Cu3Au-type Pt3Ni
functional: DFT-r2SCAN
total magnetic moment: 0.00 μB per formula unit

orthorhombic ZnGeN2 [Pna21]
functional: r²SCAN+rVV10
total magnetic moment: 0.00 μB per formula unit

CaSiN2 [P3121]
functional: r²SCANh
total magnetic moment: 0.00 μB per formula unit

Hg4MgS5 [I-4]
functional: r²SCAN+rVV10
total magnetic moment: 0.00 μB per formula unit

CrRh4 [I4/m]
functional: DFT-PBEsol
total magnetic moment: 1.3 μB per formula unit

Rh3CoRu3Ti [Pmm2]
functional: MS0
remark: another spin order may be lower
total magnetic moment: 1.66 μB per formula unit

GaCo5Y5 [Cmcm]
functional: DFT-r2SCAN
total magnetic moment: 0.00 μB per formula unit

Ca2BAsN4 [I-4]
functional: DFT-r2SCAN
total magnetic moment: 0.00 μB per formula unit

Al2ZnGeAs4 [P222_1]
functional: DFT-HSE06
total magnetic moment: 0.00 μB per formula unit

1T-silicon ditelluride
functional: r²SCAN+rVV10
total magnetic moment: 0.00 μB per formula unit

Nd2TiO2Se3 [C2221]
functional: r²SCANh
remark: 4f moments left out
total magnetic moment: 0.00 μB per formula unit

Ge2Mn2O5 [P-3m1]
functional: vdW-DF
remark: another spin order may be lower
total magnetic moment: 5.78 μB per formula unit